Calculated properties

MgIn2O4 (Fd-3m), on the lattice of CdIn2O4 by HSE06 -> theoretical energy band gap 3.1 eV
Sc5RhAg4 (P4/mmm, no. 123), Ti-for-Sc substitution (next to 8 Ag), 1/20 substitution by MACE-MPA-0 (machine-learned potential) -> substitutional energy 0.9 eV
Zn2ZrTiN4 (P2/m, no. 10) by HSE06 -> largest normal-mode wavenumber at the simulation cell's Brillouin-zone center 698.1 cm-1
Ca2MgNSb (P4/mmm, no. 123) by MS1 -> E_form -0.9 eV/atom
ordered Sn0.125Ge0.75Si0.125 (P3m1, no. 156) by optB88-vdW -> lowest zone-center optical phonon frequency (negative if imaginary) 42.13 cm-1
Bi6O8S (R-3, no. 148), n-type carriers by r2SCAN + spin-orbit coupling -> maximum S²σ/τ at room temperature 9.1 ×10¹⁰ W/(m K² s), maximum S²σ/τ at 600 K 21 ×10¹⁰ W/(m K² s), maximum S²σ/τ at 900 K 29 ×10¹⁰ W/(m K² s)
C7H5I2O2Re (C2/m, no. 12) by r2SCAN+rVV10 shifted to the HSE06 gap -> refractive index at 589 nm for light polarized along b 2.03, refractive index n for 589 nm light polarised nearly normal to the b–c plane 2.07, n (λ = 589 nm, E at 9° to c) 2.23
Ag2Au (Cmcm), (001) surface, slab: large by RPBE (remark: relaxed again to a volume 9% larger than its try's) -> OH adsorption energy (RPBE) 0.81 eV, OOH adsorption energy (RPBE) 4.14 eV, E_ads(OH) − E_ads(OOH) (RPBE) -3.33 eV